{"formula": "Sr₅W₃O₁₄", "sg": "Cc, No. 9", "xc": "hybrid DFT (HSE06)", "magnetic moment [μB per formula unit]": 0.00}
{"formula": "CaNiMn2O5", "sg": "Pbcm", "xc": "r2SCAN+U", "net magnetic moment [μB per formula unit]": 0.00}
{"formula": "LaTeVO6", "sg": "Cc", "xc": "DFT (r2SCAN)", "remark": "another spin order may be lower", "magnetic moment [μB per formula unit]": 2.00}
{"formula": "Pd8Au7In3", "sg": "Amm2", "xc": "r2SCAN+rVV10", "total spin moment [μB/formula unit]": 0.00}
{"formula": "Zn₇In₁₆AlO₃₂", "sg": "P4̄3m, No. 215", "xc": "r2SCANh", "total spin moment [μB/formula unit]": 0.00}
{"formula": "Lu₂Mn₂FeGaSi₄", "sg": "P4/mnc, No. 128", "xc": "DFT (r2SCAN)", "magnetic moment per formula unit [μB]": 0.00}
{"formula": "SrMn₂Sb₂", "sg": "P3̄m1, No. 164", "xc": "r2SCAN+rVV10", "total spin moment per formula unit [μB]": 0.00}
{"formula": "ZrTiB₄", "sg": "P6/mmm, No. 191", "xc": "DFT (r2SCAN)", "magnetic moment [μB/formula unit]": 0.00}
{"formula": "CoCu₃", "sg": "C2/m, No. 12", "xc": "HISS", "remark": "another spin order may be lower", "magnetic moment [μB/formula unit]": 1.94}
{"formula": "CaSi₇As₂", "sg": "P4̄m2, No. 115", "xc": "DFT (r2SCAN)", "magnetic moment [μB/formula unit]": 0.00}
{"formula": "Ca₄PuH₁₀", "sg": "R3̄m, No. 166", "xc": "DFT (r2SCAN)", "total spin moment [μB/formula unit]": 5.96}
{"formula": "Mn6Zn2CN", "sg": "Fm-3m", "xc": "hybrid DFT (HSE06)", "remark": "another spin order may be lower", "magnetic moment [μB/formula unit]": 22.61}